formula	space group	method	result
triclinic In2MnSeS3	P1, no. 1	r2SCAN+rVV10	electron mass (at 11° from [01−1]) 0.26 m_e; electron mass (at 17° from a) 0.29 m_e; electron mass (at 22° from the normal to the ab plane) 0.32 m_e
erbium pyrogermanate (Er2Ge2O7)	-	DFT (r2SCAN)	electron mass (in the ab plane) 0.49 m_e; electron mass (along c) 0.37 m_e
rhombohedral TlNaCl3	R3, no. 146	r2SCAN+rVV10	electron mass (in the ab plane) 5.2 m_e; electron mass (along c) 4.6 m_e
monoclinic C7H5ClO3	P2_1/c, no. 14	r2SCAN+rVV10	electron mass (at 16° from a) 5.2 m_e; electron mass (along b) 5.4 m_e; electron mass (at 16° from the normal to the ab plane) 7.4 m_e
trigonal ZrRb2F6	P-3m1, no. 164	DFT (r2SCAN)	electron mass (in the ab plane) 13 m_e; electron mass (along c) 4.1 m_e
monoclinic Al2O3	C2/c, no. 15	DFT (r2SCAN)	electron mass (at 25° from the normal to the ab plane) 0.44 m_e; electron mass (at 2° from [10−1]) 0.45 m_e; electron mass (along b) 0.47 m_e
rhombohedral NaTiGeP3O12	R-3, no. 148	DFT (r2SCAN)	electron mass (in the ab plane) 36 m_e
triclinic C16H11N2OP	P-1, no. 2	r2SCAN+rVV10	electron mass (at 6° from a) 3.2 m_e; electron mass (at 11° from the normal to the ac plane) 13 m_e
monoclinic MnMgY2O6	P2_1/c, no. 14	r2SCAN+U	electron mass (along b) 2.0 m_e; electron mass (at 5° from a) 4.4 m_e; electron mass (at 5° from the normal to the ab plane) 5.0 m_e
tetragonal CdSrCl4	I4_1/a, no. 88	r2SCAN+rVV10	electron mass (in the ab plane) 0.43 m_e; electron mass (along c) 0.59 m_e
stannite InZn2CuS4	-	DFT (r2SCAN)	electron mass (in the ab plane) 0.17 m_e; electron mass (along c) 0.19 m_e
Cs2Pb2NpS6	C2/m	r2SCAN+rVV10	electron mass (along b) 3.1 m_e; electron mass (along a) 8.1 m_e
monoclinic CrSc2MnO6	P2_1/c, no. 14	r2SCAN+U	electron mass (along a) 1.9 m_e; electron mass (along b) 3.7 m_e; electron mass (normal to the ab plane) 45 m_e
K2Ge3Br8	C2/m	r2SCAN+rVV10	electron mass (along b) 0.34 m_e; electron mass (along c) 0.57 m_e; electron mass (normal to the bc plane) 1.9 m_e
triclinic PuTh3N6	P-1, no. 2	DFT (r2SCAN)	electron mass (at 4° from [1−10]) 48 m_e
hexagonal AcHSe	P6_3/mmc, no. 194	DFT (r2SCAN)	electron mass (in the ab plane) 0.34 m_e; electron mass (along c) 0.44 m_e